DFT results

hybrid DFT (HSE06) gives Ga2Si2O7 (P2_1/c) a minimum atomic pair distance r_min of 1.595 Å.

hybrid DFT (HSE06) gives Pb7S3Se4 (C2/m) a minimum atomic pair distance r_min of 2.978 Å.

hybrid DFT (HSE06) gives AgInSeTe (Cc) a minimum atomic pair distance r_min of 2.618 Å.

DFT-PBEsol gives Ag2Te2S (C2/m) a minimum atomic pair distance r_min of 2.454 Å.